## tetragonal SrYZn2 in P4/mmm
r2SCAN results
N(E_F): 0.56 per eV per atom

## non-crystalline Si2N2O, S-for-O substitution
HSE06 results
remark: this method missed its lab check in oxides; a learned potential made the glass; only 2 of 6 sites gave a value
spread (1σ) across sites of the vertical defect level above E_v for charge -1 to 0: 0.08 eV

## hexagonal Ca6GaSb2 in P-62m
r2SCAN+rVV10 results
net magnetic moment μ: 0.1 μB/atom

## cubic BaW4O12 in Im-3m
r2SCAN+U results
net μ_spin (SOC): 0.00 μB per formula unit

## rhombohedral ZnPdF6 in R-3, holes in the valence band
HSE06+SOC results
maximum PF/τ at 300 K: 19 ×10¹⁰ W/(m K² s)
maximum PF/τ at 600 K: 23 ×10¹⁰ W/(m K² s)
maximum PF/τ at 900 K: 22 ×10¹⁰ W/(m K² s)

## tetragonal ScMn4Al8 (101) surface in I4/mmm, outermost layer ScMn2Al2, subsurface Al
r2SCAN results
workfunction: 4.0 eV

## ZnFeCrO4 in Imma, at 300 K
r2SCAN+U results
frequency at 50% cumulative lattice thermal conductivity: 66 cm-1
frequency at 90% cumulative lattice thermal conductivity: 190 cm-1

## orthorhombic Y2GaSe in Cmcm
r2SCAN results
C11: 131 GPa
C12: 35.2 GPa
C13: 62.7 GPa
C22: 185 GPa
C23: 28.2 GPa
C33: 136 GPa

## BaGaAlO4 in C2
r2SCAN results
shear elastic modulus: 38.8 GPa
E: 99.8 GPa
transverse contraction ratio: 0.29
density: 4.60 g/cc
bulk modulus B: 77.6 GPa
universal anisotropic index: 0.44

## orthorhombic CsAuTe in Cmcm
HSE06 results
computed band gap: 2.5 eV

## Pu(BH4)2 in R-3m
HSE06 results
computed band gap: 1.1 eV

## CaV2O5 in Cmcm
r2SCAN+U results
dE_g/dP: -10.6 meV/GPa
computed dE_g/d ln V: 0.94 eV
computed rate of change of the minimum vertical gap with the natural logarithm of volume: 0.87 eV
relative change in magnetic moment per unit volumetric strain, (dM/M)/(dV/V): 0.26
bulk modulus B: 88.9 GPa

## NiAl2Si in P-3m1
r2SCAN results
ε_2 at 3 eV excluding the intraband (Drude) term: 14
ε_2 at 5 eV excluding the intraband (Drude) term: 9.0

## wurtzite AlAs in P63mc, (10-10) surface
r2SCAN results
surface semilocal IP: 5.54 eV
surface χ (semilocal DFT): 3.42 eV
measured: AlAs (F-43m): surface ionisation energy 6 eV, surface electron affinity 3.5 eV (300 K)

## cubic MgCuP7 in P213
r2SCAN results
formation energy from the elements: -0.2 eV atom⁻¹

## monoclinic La4AsSe2S in P2/m
r2SCAN+rVV10 results
remark: metallic, and in good metals electrons carry most of the heat
bulk modulus divided by modulus of rigidity: 1.85
longitudinal acoustic velocity: 4.64 km s⁻¹
shear wave velocity: 2.60 km s⁻¹
Debye-averaged speed of sound: 2.89 km s⁻¹
Debye temperature: 285 K
minimum lattice thermal conductivity κ_min: 0.60 W m-1 K-1

## tetragonal YPdCuSi2 in I-4m2
r2SCAN results
R(450 nm): 40 %
R(550 nm): 43 %
R(633 nm): 50 %
R(650 nm): 50 %

## MgCN2(01-12)/MgS(100) interface
r2SCAN+rVV10 with HSE06 band edges results
valence band offset (MgCN2 relative to MgS): -1.11 eV
conduction band offset (MgCN2 relative to MgS): 0.0772 eV

## non-crystalline Ta-La-Hf-O (cation ratio Ta:La:Hf = 37:36:27)
r2SCAN+rVV10 results
remark: a learned potential made the glass
high-frequency dielectric constant ε_∞: 4.24
static relative permittivity: 21.5

## trigonal SrMg2MnH8 in P-3m1
r2SCAN shifted to the HSE06 gap results
ordinary refractive index at 589 nm: 2.07
refractive index n_c at 589 nm: 1.99

## InSe(0001) (P-6m2)/PdSe(100) interface
r2SCAN+rVV10 results
work of interfacial separation: 0.321 J/m²
shortest distance across the interface: 2.71 Å
interface dipole barrier: -0.463 eV

## Al2Se3 in Cc
HSE06 results
net magnetic moment μ: 0.0 μB/atom

## orthorhombic TaWO4 in Cmmm
r2SCAN+U shifted to the HSE06 gap results
refractive index in the long-wavelength limit: 2.52
optical permittivity ε_opt: 6.37
refractive index at 589 nm: 3.11
long-wavelength birefringence: 0.397
birefringence at 589 nm: 0.961
lowest photon energy with direct absorption coefficient α_dir ≥ 1 μm⁻¹: 2.05 eV

## cubic Mn22CoC6 in Fm-3m
r2SCAN results
magnetic polarization J: 0.037 T
Fermi-level spin polarization: 2 %